{"formula": "CrH2", "sg": "I4/mmm", "xc": "r²SCAN + SOC", "magnetic anisotropy constant [MJ/m³]": -1.33, "magnetic anisotropy energy [meV per magnetic atom]": -0.17}
{"formula": "Cr2MnGa", "sg": "Imm2", "xc": "r²SCAN + SOC", "magnetic anisotropy constant [MJ/m³]": 0.10, "magnetic anisotropy energy [meV per magnetic atom]": 0.012}
{"formula": "YFeRuGe2", "sg": "I-4m2", "xc": "r²SCAN + SOC", "magnetic anisotropy constant [MJ/m³]": -0.54, "magnetic anisotropy energy [meV per magnetic atom]": -0.29}
{"formula": "Rh6Ti5Zr", "sg": "Cmmm", "xc": "r²SCAN + SOC", "magnetic anisotropy constant [MJ/m³]": 0.014, "magnetic anisotropy energy [meV per magnetic atom]": 0.0080, "spin magnetisation [T]": 0.13}
{"formula": "InCrCl4", "sg": "C2/c", "xc": "r²SCAN + SOC", "magnetic anisotropy constant [MJ/m³]": 0.0018, "magnetic anisotropy energy [meV per magnetic atom]": 0.0017, "spin magnetisation [T]": 0.22}
{"formula": "Ga2Rh4CrSc", "sg": "P4/mmm", "xc": "r²SCAN + SOC", "magnetic anisotropy constant [MJ/m³]": 0.14, "magnetic anisotropy energy [meV per magnetic atom]": 0.10}
{"formula": "AlVIr2", "sg": "P4/mmm", "xc": "r²SCAN + SOC", "magnetic anisotropy constant [MJ/m³]": 1.61, "magnetic anisotropy energy [meV per magnetic atom]": 0.55}
{"formula": "MnAg3Au4", "sg": "I4/mmm", "xc": "r²SCAN + SOC", "magnetic anisotropy constant [MJ/m³]": -0.30, "magnetic anisotropy energy [meV per magnetic atom]": -0.26, "spin magnetisation [T]": 0.38}
{"formula": "Pd9CrNb2", "sg": "P4/mmm", "xc": "r²SCAN + SOC", "magnetic anisotropy constant [MJ/m³]": -0.17, "spin magnetisation [T]": 0.28}
{"formula": "Li3MnO2F2", "sg": "Cmmm", "xc": "r²SCAN + SOC", "magnetic anisotropy constant [MJ/m³]": 1.41, "magnetic anisotropy energy [meV per magnetic atom]": 0.61}